First-principles data

Within DFT-PBEsol, PtAg9 in P4/mmm, tetragonal is found to have a lowest optical phonon frequency at Γ (imaginary shown as negative) of 32.75 cm⁻¹.
Within DFT-r2SCAN, SnCoTm in Pnma, orthorhombic is found to have a V/N of 20.2 A^3/atom.
Within DFT-PBEsol, Pb2HfSrO6 in F-43m, cubic (lattice parameters set to CaHfPb2O6 values) is found to have an absorption edge at α = 10 μm⁻¹ of 3.568 eV, a reflectivity at 589 nm of 19.21 %, a refractive index n (λ = 589 nm) of 2.560, a k (589 nm) of 0.000, a refractive index n (λ = 193 nm) of 2.087 and a k (193 nm) of 1.243.
C13H12FNO4 in P-1, triclinic was studied in r2SCAN+rVV10, where its H–N nearest-neighbor distance equals 1.02 Å, its C–H nearest-neighbor distance equals 1.08 Å, its C–O nearest-neighbor distance equals 1.22 Å, its C–F nearest-neighbor distance equals 1.35 Å and its C–C nearest-neighbor distance equals 1.38 Å.
cubic perovskite caesium tin chloride was studied in PBE+D3, where its ΔEf equals -1.59 eV per atom.
Within r2SCAN+rVV10, Al3Sc(111)/NaCl(001) (remark: this method failed a lab check: a work of adhesion's change between two substrates) is found to have an interface separation energy of 0.30 J/m2, a work of adhesion Wad (at most 2γ_metal) of 0.30 J/m2 and a wetting angle θ of 143 °.
Within DFT-HSE06, AgGeSiP3 in Cm, monoclinic is found to have a calculated smallest direct gap of 0.40 eV, a calculated band gap in the presence of spin-orbit coupling of 0.31 eV and a calculated minimum direct band gap with spin-orbit coupling of 0.40 eV.
Within r2SCAN+SOC, inverse Heusler GaRhMn2 is found to have a μ₀M_spin of 0.14 T.
RuWB6 in Imm2, orthorhombic was studied in DFT-r2SCAN, where its calculated energy gap equals 0.00 eV.
BiIn3 in P4/mmm, tetragonal was studied in r2SCAN+rVV10 (remark: elastically unstable), where its elastic stiffness constant C11 equals 40.6 GPa, its elastic stiffness constant C12 equals 45.0 GPa, its elastic stiffness constant C13 equals 45.5 GPa, its elastic stiffness constant C33 equals 41.9 GPa, its elastic stiffness constant C44 equals 6.8 GPa and its elastic stiffness constant C66 equals 6.7 GPa.
CsP7 in Pbcm, orthorhombic (at a temperature of 600 K) was studied in r2SCAN+rVV10, where its cutoff frequency for 50% of the phonon heat transport in 100 nm grains equals 114 cm⁻¹ and its cutoff frequency for 90% of the phonon heat transport in 100 nm grains equals 266 cm⁻¹.
Mg on La's site in fergusonite LaNbO4 in C2/c (in the growth that favours it most) was studied in r2SCAN with HSE06 band edges, where its energy of formation for net charge +3 with the electron chemical potential at the VBM equals -0.29 eV, its energy of formation for net charge +2 with the electron chemical potential at the VBM equals 0.16 eV and its energy of formation for net charge -1 with the electron chemical potential at the VBM equals 3.92 eV.